Calculated properties

When Zr2PtZn in Amm2 is calculated with r²SCAN, the distance to the convex hull is 59 meV atom⁻¹, the cohesion energy is 5.34 eV atom⁻¹, the DOS(E_F) is 0.82 per eV per atom, the bare Sommerfeld coefficient is 7.76 mJ/(mol K²), the D_calc is 9.70 g/cc and the SOC-corrected formation energy is -0.706 eV atom⁻¹. We ran r²SCAN on LaMg2Rh2 in P4/mbm and found that its distance to the convex hull is 46 meV atom⁻¹, its cohesion energy is 4.18 eV atom⁻¹, its DOS(E_F) is 0.30 per eV per atom, its bare Sommerfeld coefficient is 3.50 mJ/(mol K²) and its D_calc is 6.98 g/cc. When VMn2Co in P4/mmm is calculated with r²SCAN, the distance to the convex hull is 53 meV atom⁻¹, the cohesion energy is 4.13 eV atom⁻¹, the DOS(E_F) is 0.53 per eV per atom, the bare Sommerfeld coefficient is 5.04 mJ/(mol K²) and the D_calc is 7.31 g/cc. We ran r²SCAN on Sc3Fe2Ge4 in P-1 and found that its distance to the convex hull is 42 meV atom⁻¹, its cohesion energy is 4.69 eV atom⁻¹, its DOS(E_F) is 0.40 per eV per atom, its bare Sommerfeld coefficient is 8.55 mJ/(mol K²) and its D_calc is 5.77 g/cc. When Sc3MgCo in P21/m is calculated with r²SCAN, the distance to the convex hull is 136 meV atom⁻¹, the cohesion energy is 3.75 eV atom⁻¹, the DOS(E_F) is 0.74 per eV per atom, the bare Sommerfeld coefficient is 8.70 mJ/(mol K²) and the D_calc is 3.36 g/cc. When Ca2Si3 in Cmcm is calculated with r²SCAN, the distance to the convex hull is 42 meV atom⁻¹, the cohesion energy is 4.10 eV atom⁻¹, the DOS(E_F) is 0.42 per eV per atom, the bare Sommerfeld coefficient is 4.90 mJ/(mol K²) and the D_calc is 2.51 g/cc. We ran r2SCAN+rVV10 on Y5Sb2 in C2/c and found that its distance to the convex hull is 69 meV atom⁻¹, its cohesion energy is 4.68 eV atom⁻¹, its DOS(E_F) is 0.51 per eV per atom, its bare Sommerfeld coefficient is 8.47 mJ/(mol K²), its D_calc is 5.50 g/cc and its SOC-corrected formation energy is -0.782 eV atom⁻¹. When La2PdZn3 in Fmmm is calculated with r²SCAN, the distance to the convex hull is 32 meV atom⁻¹, the cohesion energy is 3.26 eV atom⁻¹, the DOS(E_F) is 0.80 per eV per atom, the bare Sommerfeld coefficient is 11.34 mJ/(mol K²) and the D_calc is 7.10 g/cc. We ran r²SCAN on Y2TiPd9 in P4/mmm and found that its distance to the convex hull is 3 meV atom⁻¹, its cohesion energy is 4.96 eV atom⁻¹, its DOS(E_F) is 0.32 per eV per atom, its bare Sommerfeld coefficient is 9.1 mJ/(mol K²) and its D_calc is 10.02 g/cc. We ran r²SCAN on ScCu5Ga7 in Imm2 and found that its distance to the convex hull is 31 meV atom⁻¹, its cohesion energy is 3.57 eV atom⁻¹, its DOS(E_F) is 0.24 per eV per atom, its bare Sommerfeld coefficient is 7.5 mJ/(mol K²) and its D_calc is 7.57 g/cc. We ran r²SCAN on LaNi3Cu2 in Cmmm and found that its distance to the convex hull is 0.0 meV atom⁻¹, its cohesion energy is 4.50 eV atom⁻¹, its DOS(E_F) is 0.50 per eV per atom, its bare Sommerfeld coefficient is 7.14 mJ/(mol K²) and its D_calc is 8.48 g/cc. Measurements on LaNi3Cu2 (Haucke compound, P6/mmm) find a Sommerfeld coefficient of 16.14 mJ/(mol K²) (polycrystal, low-temperature calorimetry). When Ti3V2As3 in P63/mcm is calculated with r²SCAN, the distance to the convex hull is 111 meV atom⁻¹, the cohesion energy is 4.81 eV atom⁻¹, the DOS(E_F) is 0.67 per eV per atom, the bare Sommerfeld coefficient is 12.56 mJ/(mol K²) and the D_calc is 6.53 g/cc. When MgNi2In in P63/mmc is calculated with r²SCAN, the distance to the convex hull is 50 meV atom⁻¹, the cohesion energy is 3.50 eV atom⁻¹, the DOS(E_F) is 0.60 per eV per atom, the bare Sommerfeld coefficient is 5.68 mJ/(mol K²) and the D_calc is 7.09 g/cc. When Sc5Ag4Au in P4/mmm is calculated with r²SCAN, the distance to the convex hull is 20 meV atom⁻¹, the cohesion energy is 3.89 eV atom⁻¹, the DOS(E_F) is 0.67 per eV per atom, the bare Sommerfeld coefficient is 15.9 mJ/(mol K²), the D_calc is 7.15 g/cc and the SOC-corrected formation energy is -0.398 eV atom⁻¹. When La8P3S5 in R-3m is calculated with r2SCAN+rVV10, the distance to the convex hull is 1 meV atom⁻¹, the cohesion energy is 6.01 eV atom⁻¹, the DOS(E_F) is 0.33 per eV per atom, the bare Sommerfeld coefficient is 12.5 mJ/(mol K²) and the D_calc is 5.41 g/cc. When La2Ni4Sb3P in P-4m2 is calculated with r²SCAN, the distance to the convex hull is 73 meV atom⁻¹, the cohesion energy is 4.53 eV atom⁻¹, the DOS(E_F) is 0.38 per eV per atom, the bare Sommerfeld coefficient is 8.9 mJ/(mol K²), the D_calc is 7.88 g/cc and the SOC-corrected formation energy is -0.777 eV atom⁻¹. We ran r2SCAN+rVV10 on Ba2Ni2Rh in R-3m and found that its distance to the convex hull is 18 meV atom⁻¹, its cohesion energy is 4.12 eV atom⁻¹, its DOS(E_F) is 0.51 per eV per atom, its bare Sommerfeld coefficient is 5.95 mJ/(mol K²) and its D_calc is 5.83 g/cc. When TiNb2Si6 in C222 is calculated with r²SCAN, the distance to the convex hull is 0.0 meV atom⁻¹, the cohesion energy is 5.60 eV atom⁻¹, the DOS(E_F) is 0.23 per eV per atom, the bare Sommerfeld coefficient is 4.95 mJ/(mol K²) and the D_calc is 5.16 g/cc. We ran r²SCAN on ordered Ga0.625Al0.375 in C2/m and found that its distance to the convex hull is 112 meV atom⁻¹, its cohesion energy is 3.01 eV atom⁻¹, its DOS(E_F) is 0.38 per eV per atom, its bare Sommerfeld coefficient is 0.91 mJ/(mol K²) and its D_calc is 5.29 g/cc. We ran r²SCAN on Y2RhZn3 in Cm and found that its distance to the convex hull is 41 meV atom⁻¹, its cohesion energy is 3.58 eV atom⁻¹, its DOS(E_F) is 0.62 per eV per atom, its bare Sommerfeld coefficient is 8.76 mJ/(mol K²) and its D_calc is 6.88 g/cc. When Sc5Ir4Cu in P4/mmm is calculated with r²SCAN, the distance to the convex hull is 6 meV atom⁻¹, the cohesion energy is 6.22 eV atom⁻¹, the DOS(E_F) is 0.30 per eV per atom, the bare Sommerfeld coefficient is 7.0 mJ/(mol K²), the D_calc is 10.53 g/cc and the SOC-corrected formation energy is -0.948 eV atom⁻¹. We ran r²SCAN on Ca3Rh4In4 in I-43m and found that its distance to the convex hull is 67 meV atom⁻¹, its cohesion energy is 3.95 eV atom⁻¹, its DOS(E_F) is 0.45 per eV per atom, its bare Sommerfeld coefficient is 11.7 mJ/(mol K²) and its D_calc is 6.41 g/cc. We ran r²SCAN on Y3NiRu in Pmmn and found that its distance to the convex hull is 70 meV atom⁻¹, its cohesion energy is 4.94 eV atom⁻¹, its DOS(E_F) is 0.78 per eV per atom, its bare Sommerfeld coefficient is 9.15 mJ/(mol K²) and its D_calc is 6.21 g/cc. When KYCu2Sb2 in P-3m1 is calculated with r2SCAN+rVV10, the distance to the convex hull is 3 meV atom⁻¹, the cohesion energy is 3.84 eV atom⁻¹, the DOS(E_F) is 0.19 per eV per atom, the bare Sommerfeld coefficient is 2.64 mJ/(mol K²), the D_calc is 5.49 g/cc and the SOC-corrected formation energy is -0.653 eV atom⁻¹. When Y2Ru3 in Cmce is calculated with r²SCAN, the distance to the convex hull is 61 meV atom⁻¹, the cohesion energy is 5.68 eV atom⁻¹, the DOS(E_F) is 0.59 per eV per atom, the bare Sommerfeld coefficient is 6.90 mJ/(mol K²) and the D_calc is 7.99 g/cc. We ran r²SCAN on Ag6CrF12 in R-3 and found that its distance to the convex hull is 0.0 meV atom⁻¹, its cohesion energy is 3.32 eV atom⁻¹, its DOS(E_F) is 0.28 per eV per atom, its bare Sommerfeld coefficient is 12.5 mJ/(mol K²) and its D_calc is 5.65 g/cc. We ran r²SCAN on Sr2MgZn2 in P4/mbm and found that its distance to the convex hull is 50 meV atom⁻¹, its cohesion energy is 1.79 eV atom⁻¹, its DOS(E_F) is 0.87 per eV per atom, its bare Sommerfeld coefficient is 10.25 mJ/(mol K²) and its D_calc is 3.69 g/cc. When Ca2Cu3Ge2 in C2/m is calculated with r²SCAN, the distance to the convex hull is 107 meV atom⁻¹, the cohesion energy is 3.71 eV atom⁻¹, the DOS(E_F) is 0.29 per eV per atom, the bare Sommerfeld coefficient is 4.76 mJ/(mol K²) and the D_calc is 5.46 g/cc. When TiCoP in P21/m is calculated with r²SCAN, the distance to the convex hull is 25 meV atom⁻¹, the cohesion energy is 5.37 eV atom⁻¹, the DOS(E_F) is 0.37 per eV per atom, the bare Sommerfeld coefficient is 2.61 mJ/(mol K²) and the D_calc is 6.35 g/cc. When VGe2 in I4/mcm is calculated with r²SCAN, the distance to the convex hull is 157 meV atom⁻¹, the cohesion energy is 4.21 eV atom⁻¹, the DOS(E_F) is 0.52 per eV per atom, the bare Sommerfeld coefficient is 3.66 mJ/(mol K²) and the D_calc is 6.80 g/cc. We ran r2SCAN+rVV10 on Li3Ba2CdBi4 in P-4m2 and found that its distance to the convex hull is 0.0 meV atom⁻¹, its cohesion energy is 2.90 eV atom⁻¹, its DOS(E_F) is 0.08 per eV per atom, its bare Sommerfeld coefficient is 1.9 mJ/(mol K²), its D_calc is 7.25 g/cc and its SOC-corrected formation energy is -0.802 eV atom⁻¹. We ran r²SCAN on Pd in R-3m and found that its distance to the convex hull is 19 meV atom⁻¹, its cohesion energy is 4.08 eV atom⁻¹, its DOS(E_F) is 1.28 per eV per atom, its bare Sommerfeld coefficient is 3.01 mJ/(mol K²) and its D_calc is 11.78 g/cc. In experiments on Pd (Fm-3m), the cohesive energy is 3.89 eV per atom (0 K) and the Sommerfeld coefficient is 9.42 mJ/(mol K²) (low-temperature calorimetry). In experiments on Pd (fcc, Fm-3m), the density is 11.97 g/cm³ (293 K).